The (110) surface of W3V3N4 in P4mm (film 8.2 angstroms in thickness) was studied in MS-B86bl, where its near-Fermi-level density of states (DOS, window half-width ≈ 0.2 eV) equals 0.655 states/eV per atom.
CoLaSi2 in Cmcm was studied in vdW-DF-C09, where its near-Fermi-level density of states (DOS, window half-width ≈ 0.2 eV) equals 0.595 states/eV per atom, its spin polarization near E_F equals 19.32 % and its highest spin moment of any atom equals 0.374 μ_B.
Within DFT-HSE06, Mo2Zr3C2N3 in R3m (5 GPa) is found to have a near-Fermi-level density of states (DOS, window half-width ≈ 0.2 eV) of 0.331 states/eV per atom.
Within BEEF-vdW, the (110) surface of Zn2Pd3Ti in P4/mmm (film 8.1 angstroms in thickness) is found to have a near-Fermi-level density of states (DOS, window half-width ≈ 0.2 eV) of 0.655 states/eV per atom, a spin polarization near E_F of 11.12 % and a highest spin moment of any atom of 0.812 μ_B.
The (100) surface of V2WSi2 in P4/mbm (19.3 Å film) was studied in N12, where its near-Fermi-level density of states (DOS, window half-width ≈ 0.2 eV) equals 0.818 states/eV per atom.
Within r²SCAN+rVV10, MnV4 in I4/m is found to have a near-Fermi-level density of states (DOS, window half-width ≈ 0.2 eV) of 1.043 states/eV per atom.
Within WC, TiWIr6 in P4/mmm is found to have a near-Fermi-level density of states (DOS, window half-width ≈ 0.2 eV) of 0.375 states/eV per atom.
Al4TiAg3 in P4/mmm (in the Ag3CoAl4 lattice) was studied in LDA (VWN), where its near-Fermi-level density of states (DOS, window half-width ≈ 0.2 eV) equals 0.322 states/eV per atom.
Zn2Al7 in P-31m was studied in DFT-PBEsol (remark: doubtful), where its near-Fermi-level density of states (DOS, window half-width ≈ 0.2 eV) equals 0.355 states/eV per atom.
A thin (110)-oriented layer of CuAg2Mg (approx. thickness 11 Å, Li instead of the outermost Ag) was studied in DFT-PBEsol (remark: doubtful), where its near-Fermi-level density of states (DOS, window half-width ≈ 0.2 eV) equals 0.444 states/eV per atom.
Within DFT (LDA), Ga3Al2AsSb4 in R3m (-1.6% uniaxial strain along [0001]) is found to have a near-Fermi-level density of states (DOS, window half-width ≈ 0.2 eV) of 0.049 states/eV per atom.
RuNiAg2 in Fm-3m was studied in LDA (VWN), where its near-Fermi-level density of states (DOS, window half-width ≈ 0.2 eV) equals 0.749 states/eV per atom, its mean magnitude of the group velocity on the Fermi surface equals 2.598 10⁵ m/s, its spin polarization near E_F equals -44.03 % and its highest spin moment of any atom equals 1.375 μ_B.
Nb2TaS2Se4 in P3m1 (in the TaPt2S2Se4 lattice) was studied in DFT-HSE06, where its near-Fermi-level density of states (DOS, window half-width ≈ 0.2 eV) equals 0.647 states/eV per atom.
Within AM05, Ni2BaP2 in I4/mmm (4.5 GPa) is found to have a near-Fermi-level density of states (DOS, window half-width ≈ 0.2 eV) of 0.719 states/eV per atom.
Within DFT-r2SCAN, PdCoGeSi3 in R3m (in the CoNiGeSi3 lattice) is found to have a near-Fermi-level density of states (DOS, window half-width ≈ 0.2 eV) of 0.150 states/eV per atom, a G_VRH of 50.27 GPa, a VRH Young's modulus of 141.2 GPa, a second-order elastic constant C11 of 322.0 GPa, a second-order elastic constant C12 of 189.2 GPa and a second-order elastic constant C13 of 215.6 GPa.
Within LAK, TaMoAsP in Imm2 is found to have a near-Fermi-level density of states (DOS, window half-width ≈ 0.2 eV) of 0.333 states/eV per atom and a mean magnitude of the group velocity on the Fermi surface of 5.283 10⁵ m/s.
A thin (110)-oriented layer of BiMnO4 (approximately 8 Å thick, indexed in the ordered unit cell, with Se on the outermost O sites) was studied in DFT (LDA), where its near-Fermi-level density of states (DOS, window half-width ≈ 0.2 eV) equals 0.348 states/eV per atom, its spin polarization near E_F equals 94.88 % and its highest spin moment of any atom equals 3.483 μ_B.
Within DFT-HSE06, PtPdSi in F-43m is found to have a near-Fermi-level density of states (DOS, window half-width ≈ 0.2 eV) of 0.361 states/eV per atom and a mean magnitude of the group velocity on the Fermi surface of 7.898 10⁵ m/s.
Within r²SCAN-L, Ir4W in I4/m is found to have a near-Fermi-level density of states (DOS, window half-width ≈ 0.2 eV) of 0.850 states/eV per atom.
Pb2La4O in I4/mmm (-3.6% uniaxial deformation along [100]) was studied in DFT-r2SCAN, where its near-Fermi-level density of states (DOS, window half-width ≈ 0.2 eV) equals 1.078 states/eV per atom, its strain energy per atom equals 10.97 meV per atom and its uniaxial stress (+ tensile, − compressive) equals -3.548 GPa.
Within DFT-HSE06, InZr2N in P6_3/mmc (-0.5% uniaxial deformation along [0001]) is found to have a near-Fermi-level density of states (DOS, window half-width ≈ 0.2 eV) of 0.343 states/eV per atom, a strain energy per atom of 0.155 meV per atom and a uniaxial stress (+ tensile, − compressive) of -0.833 GPa.
rock-salt InAs in Fm-3m was studied in r²SCAN-L, where its near-Fermi-level density of states (DOS, window half-width ≈ 0.2 eV) equals 0.593 states/eV per atom and its mean magnitude of the group velocity on the Fermi surface equals 7.380 10⁵ m/s.
Within DFT (LDA), HgCu2GeTe2SSe in Cm (-2.4% uniaxial deformation along [001]) is found to have a near-Fermi-level density of states (DOS, window half-width ≈ 0.2 eV) of 0.088 states/eV per atom, a strain energy per atom of 2.979 meV per atom and a uniaxial stress (+ tensile, − compressive) of -1.636 GPa.
Within DFT-PBEsol, AlAu3Sr2Ge4 in P-4m2 (+1.6% uniaxial deformation along [001]) is found to have a near-Fermi-level density of states (DOS, window half-width ≈ 0.2 eV) of 0.298 states/eV per atom, a strain energy per atom of 0.682 meV per atom and a uniaxial stress (+ tensile, − compressive) of 0.710 GPa.
RuB2-type OsB2 was studied in rMS-RPBEl, where its near-Fermi-level density of states (DOS, window half-width ≈ 0.2 eV) equals 0.198 states/eV per atom.
Within DFT-HSE06, the (110) surface of Ga2Mg3Ba in C2/m (film 8.8 angstroms in thickness) is found to have a near-Fermi-level density of states (DOS, window half-width ≈ 0.2 eV) of 0.518 states/eV per atom.
AgSn2Se3 in Immm was studied in DFT-PBEsol, where its near-Fermi-level density of states (DOS, window half-width ≈ 0.2 eV) equals 0.342 states/eV per atom, its G_VRH equals 23.70 GPa, its VRH Young's modulus equals 63.52 GPa, its Poisson's ratio ν_H in the Hill approximation equals 0.340, its polycrystalline longitudinal elastic wave velocity v_l equals 3.783 km s⁻¹ and its transverse sound velocity v_t of the polycrystalline aggregate equals 1.862 km s⁻¹.
Within DFT-r2SCAN, NiMoTa2 in P4/mmm is found to have a near-Fermi-level density of states (DOS, window half-width ≈ 0.2 eV) of 0.866 states/eV per atom and a mean magnitude of the group velocity on the Fermi surface of 3.410 10⁵ m/s.
Within AM05, CaZnGa2 in R-3m is found to have a near-Fermi-level density of states (DOS, window half-width ≈ 0.2 eV) of 0.345 states/eV per atom and a mean magnitude of the group velocity on the Fermi surface of 7.703 10⁵ m/s.
Within optB86b-vdW, the (001) surface of AgBa2O4 in I4/mmm (film 19.3 angstroms in thickness) is found to have a near-Fermi-level density of states (DOS, window half-width ≈ 0.2 eV) of 0.319 states/eV per atom.
AlHf2C in R3m was studied in WC, where its near-Fermi-level density of states (DOS, window half-width ≈ 0.2 eV) equals 0.298 states/eV per atom and its mean magnitude of the group velocity on the Fermi surface equals 5.274 10⁵ m/s.
Hg4PbTe3Se2 in C2/m was studied in PBEsol+D3(BJ), where its near-Fermi-level density of states (DOS, window half-width ≈ 0.2 eV) equals 0.440 states/eV per atom.